compound & theory & remark & result & observed \\
\hline
Rb$_{2}$CaH$_{4}$(001) covered by Mo$_{2}$B(101) & r2SCAN+rVV10 & this method failed a lab check: work of separation & W$_{sep}$ 1.06 J/m² & - \\
W(110)/B-terminated Mo$_{2}$B(001) stack & r2SCAN+rVV10 & - & W$_{sep}$ 5.64 J/m²; work of adhesion (limited to the metal's work of cohesion) 5.64 J/m²; Young contact angle θ$_{Y}$ 64 deg; interfacial distance 1.50 angstrom & - \\
F-43m ZnS(100) on C2/c BiVO4(010) & r2SCAN+rVV10 & - & W$_{sep}$ 0.860 J/m²; shortest interatomic distance across the interface 2.13 angstrom; interfacial dipole 0.348 eV & - \\
Mo(110) covered by FeCo(110) & r2SCAN+rVV10 & - & W$_{sep}$ 5.09 J/m²; shortest interatomic distance across the interface 2.55 angstrom; Φ(FeCo) − Φ(Mo) 0.51 eV & - \\
Ba$_{2}$TiO$_{4}$(10$\bar{1}$) covered by ZnTe(110) & r2SCAN+rVV10 & - & W$_{sep}$ 0.79 J/m²; shortest interatomic distance across the interface 1.91 angstrom; interfacial dipole 1.82 eV & - \\
ZnCr$_{2}$O$_{4}$(111) covered by Au(111), coincidence cell 3 & r2SCAN+rVV10 & this method failed a lab check: work of separation & W$_{sep}$ 0.842 J/m² & - \\
P63/mmc InSe(0001) on Fm-3m HfO2(111) & r2SCAN+rVV10 & - & W$_{sep}$ 0.27 J/m²; shortest interatomic distance across the interface 3.22 angstrom; interfacial dipole -0.08 eV & - \\
Ba$_{2}$ZnN$_{2}$(110) covered by Al(111), coincidence cell 4 & r2SCAN+rVV10 & this method failed a lab check: work of separation & W$_{sep}$ 1.29 J/m² & - \\
TiO$_{2}$(101) [P4$_{2}$/mnm] covered by ThTe(111) & r2SCAN+rVV10 & this method failed a lab check: work of separation & W$_{sep}$ 2.75 J/m² & - \\
Cu(111) on Re-ended ReB2(0001) (rhenium diboride structure) & r2SCAN+rVV10 & - & W$_{sep}$ 4.03 J/m²; work of adhesion (limited to the metal's work of cohesion) 3.71 J/m²; Young contact angle θ$_{Y}$ 0 deg; interfacial distance 2.21 angstrom & - \\
P-3m1 SnSe2(0001) on Pnma SrGd2O4(001) & r2SCAN+rVV10 & - & W$_{sep}$ 0.458 J/m²; shortest interatomic distance across the interface 2.64 angstrom; interfacial dipole 0.465 eV & - \\
Ni(001)/corundum-type Al$_{2}$O$_{3}$(0001) stack & r2SCAN+rVV10 & this method failed a lab check: a work of adhesion's change between two substrates & W$_{sep}$ 1.73 J/m²; work of adhesion (limited to the metal's work of cohesion) 1.73 J/m²; Young contact angle θ$_{Y}$ 114 deg & Ni on Al2O3: work of adhesion = 0.645 J/m² (solid metal) \\
TiNiSn(110) covered by Co$_{2}$FeAl(110) & r2SCAN+rVV10 & this method failed a lab check: work of separation & W$_{sep}$ 4.44 J/m² & - \\
AuSn$_{4}$(001) covered by CoSi$_{2}$(111) & r2SCAN+rVV10 & - & W$_{sep}$ 1.76 J/m²; shortest interatomic distance across the interface 2.57 angstrom; Φ(CoSi$_{2}$) − Φ(AuSn$_{4}$) 0.84 eV & - \\
V(110) covered by Ni$_{3}$Se$_{2}$(01$\bar{1}$2), coincidence cell 2 & r2SCAN+rVV10 & - & W$_{sep}$ 3.67 J/m²; shortest interatomic distance across the interface 2.37 angstrom; Φ(Ni$_{3}$Se$_{2}$) − Φ(V) -0.0666 eV & - \\
film of cubic Sc4C3(100) on tetragonal K2PtCl4(001) & r2SCAN+rVV10 & - & W$_{sep}$ 2.01 J/m²; shortest interatomic distance across the interface 2.58 angstrom; interfacial dipole 1.91 eV & - \\